## tetragonal AuH4NSe4W (I-4, #82)
r2SCAN+rVV10 shifted to the HSE06 gap results
computed blueshift of the absorption onset from the bandgap: 0.40 eV
absorption threshold for vertical transitions at α = 10 μm⁻¹: 2.10 eV
direct optical absorption coefficient α at λ = 589 nm: 13 per μm
ideal solar conversion efficiency of a 0.5 micron thick PV cell without phonon-assisted absorption: 16.1 %

## (100) orthorhombic CuGa4PdSr2 surface (Amm2, #38), terminated by half a plane of Ga, with Ga and SrCu beneath
r2SCAN results
work function Φ: 4.34 eV

## tetragonal Co6InNi (P4/mmm, #123), lattice fixed to that of NiCo6Al
r2SCAN results
average DOS within approximately ±0.2 eV of the Fermi level: 0.827 states/eV per atom
spin polarization near E_F: -70.80 %
maximum spin magnetic moment on a single atom: 1.986 μ_B
element-resolved orbital moment for the most magnetic element: 0.071 μ_B

## orthorhombic BaPd2Sn (Pmmn, #59)
r2SCAN results
ΔE_f: -0.76 eV/atom